According to r²SCAN+rVV10, CsRb4KSb2 (space group P-6m2, no. 187) has a CBM effective mass of 0.18 mₑ.

According to r2SCAN, Cu3VTe2Se2 (space group Cmm2, no. 35) has a convex hull distance ΔE_hull of 2 meV atom⁻¹, a cohesive energy Ec of 3.68 eV/atom, a density ρ of 5.73 g/cm3 and a formation energy with SOC of -0.433 eV/atom.

At the r2SCAN level, Hf7ZrO16 (space group P1, no. 1) (T = 300 K) shows a phonon frequency below which 50% of the heat is carried of 63 cm⁻¹ and a phonon frequency below which 90% of the heat is carried of 202 cm⁻¹.

At the r2SCAN level, benitoite-type BaTiSi3O9 shows an average energy of the polar longitudinal-optic modes of 67 meV.

At the r2SCAN level, Ca2Cu4GeSb3 (space group P-4m2, no. 115) shows a principal EFG component Vzz at the Ca site of 0.88 ×10²¹ V/m², an electric field gradient asymmetry η at the calcium nucleus of 0.21, a Ca quadrupolar coupling constant CQ (absolute value) of 0.870 MHz, a position of the highest-frequency peak in the calcium NQR spectrum of 0.186 MHz, a principal EFG component Vzz at the Ge site of -15.2 ×10²¹ V/m² and an electric field gradient asymmetry η at the germanium nucleus of 0.00.

At the PBEsol level, HfZrCo2Pd2Zn2 (space group P-4m2, no. 115) shows an atomic volume of 14.5 Å³/atom.

At the r²SCAN+rVV10 level, amorphous Si65B35 oxynitride with 65% N (remark: a learned potential made the glass) shows a mean Born effective charge of boron of 2.06 e, a mean Born effective charge of nitrogen of -2.17 e, a mean Born effective charge of oxygen of -1.84 e and a mean Born effective charge of silicon of 3.25 e.

At the r2SCAN level, SrNi3Si2 (space group P63/mmc, no. 194) shows a worst-axis resistivity scaling figure of merit ρ0 × λ of 315 ×10⁻¹⁶ Ω m².

At the r2SCAN level, Mo3Cr3C (space group Fd-3m, no. 227) shows an atomic volume of 12.6 Å³/atom.

According to r2SCAN, Pr2Te4O11 (space group C2/c, no. 15) (T = 600 K) has a median mean free path Λ of thermal energy carriers of 12 nm, a median speed of heat-carrying phonons of 2.2 km/s and a median phonon lifetime (heat-carrying modes) of 4.8 ps.

At the r2SCAN level, NaCa2TcN4 (space group Pmn21, no. 31) shows a convex hull distance ΔE_hull of 0.0 meV atom⁻¹, a cohesive energy Ec of 4.64 eV/atom and a density ρ of 3.32 g/cm3.

At the r2SCAN level, ilmenite-type sodium bismuthate shows a calculated electronic band gap of 1.71 eV. Experiment gives it a band gap of 2.6 eV.

At the r²SCAN+rVV10 level, Bi4O4I3Cl (space group Amm2) shows a number of 5p electrons per iodine atom in filled states of 5.3, a mean energy of the filled iodine 5p states measured from the valence band edge of -1.30 eV, a number of 3p electrons per chlorine atom in filled states of 5.5 and a mean energy of the filled chlorine 3p states measured from the valence band edge of -2.21 eV.

According to r²SCAN with HSE06 band edges, a H interstitial defect (H_i) in wurtzite beryllium selenide (space group P63mc, no. 186) has a (+/-) charge transition level above the VBM of 1.46 eV and a (+/-) charge transition level below the CBM of 2.66 eV.

At the HSE06 + spin-orbit coupling level, holes in cubic silicon diarsenide shows a thermoelectric power at 300 K and a carrier density of 1e+18 cm⁻³ of 6 μV/K, a thermoelectric power at 300 K and a carrier density of 1e+19 cm⁻³ of 6 μV/K, a thermoelectric power at 300 K and a carrier density of 1e+20 cm⁻³ of 6 μV/K and a thermoelectric power at 300 K and a carrier density of 1e+21 cm⁻³ of 3 μV/K.

At the r2SCAN level, Ag2AuZn2 (space group Immm, no. 71) shows a dNN(Zn–Zn) of 2.50 Å, a nearest-neighbour Au–Zn distance of 2.61 Å and a nearest-neighbour Ag–Zn distance of 2.71 Å.